Simulation summary

Calculations on N on S's site in Ba2P2S6 in P21/c (site 4e at 0.14 0.21 0.96, in the growth that favours it most) with r²SCAN+rVV10 with HSE06 band edges yield a midgap formation energy of 1.59 eV.
With r²SCAN+SOC, we obtain for HgGe2I4 in R-3m, #166 an Eg (r2SCAN+SOC) of 1.96 eV.
With r2SCAN meta-GGA, we obtain for CsIO3 in R3m, #160 an ordinary index of refraction no (E ⊥ c) of 1.824 and an index of refraction for c-polarized light of 1.709.
With HSE06+SOC, we obtain for free carriers (electrons) in ordered Hf0.5Zr0.5S3 in Pm, #6 a Seebeck coefficient S at T = 600 K and doping concentration 1e+18 cm⁻³ of -597 uV/K, a Seebeck coefficient S at T = 600 K and doping concentration 1e+19 cm⁻³ of -399 uV/K, a Seebeck coefficient S at T = 600 K and doping concentration 1e+20 cm⁻³ of -202 uV/K and a Seebeck coefficient S at T = 600 K and doping concentration 1e+21 cm⁻³ of -52 uV/K.
With r²SCAN+rVV10, we obtain for C18H12N2O2 in P-1, #2 a 2p orbital population per C atom (occupied states) of 2.7, an occupied C 2p band center relative to the valence band maximum of -5.55 eV, a 1s orbital population per H atom (occupied states) of 0.6, an occupied H 1s band center relative to the valence band maximum of -6.73 eV, a 2p orbital population per O atom (occupied states) of 4.6 and an occupied O 2p band center relative to the valence band maximum of -4.23 eV.
With r²SCAN+rVV10, we obtain for RbAgZnTe2 in Cmme, #67 a shortest Ag–Te bond length of 2.63 Å, a shortest Zn–Te bond length of 2.69 Å and a shortest Rb–Te bond length of 3.75 Å.
With GAM, we obtain for TiPt2In in Fm-3m, #225 (keeping the TiNi2In lattice) a lowest Γ-point phonon frequency excluding acoustic modes (imaginary reported as negative) of 117.4 cm^-1.
Calculations on Ti3Nb2C3N2 in R3m, #160 with r2SCAN meta-GGA yield a product λ⟨ω²⟩ of EPC constant and mean square phonon frequency in r2SCAN, with any SOC correction of 410 meV² and an α²F-weighted log-average phonon energy from r2SCAN, including any correction for SOC of 38.6 meV.
With r2SCAN meta-GGA, we obtain for MgGa2GeP4 in I-42m, #121 a density of 3.54 g/cm^3, an energy relative to competing phases of 18 meV per atom and a cohesive energy per atom of 3.55 eV per atom.
Calculations on KV3O8 in P21/m, #11 with HSE06 hybrid DFT yield an ε∞ of 3.90, a refr. index of 1.98, a linear birefringence of 0.395, a R (below Eg) of 0.107 and an electronic contribution to the polarizability of 18.8 Å³ per formula unit.
With r2SCAN meta-GGA, we obtain for MgAuF6 in C2/c, #15 a mean atomic volume of 12.5 Å³ per atom.
With r2SCAN meta-GGA, we obtain for K2CdPb in Cmcm, #63 (for T = 300 K) a κph ∥ a of 0.58 W m⁻¹ K⁻¹, a lattice thermal conductivity along the b axis of 0.56 W m⁻¹ K⁻¹ and a lattice thermal conductivity κl in the c direction of 0.69 W m⁻¹ K⁻¹.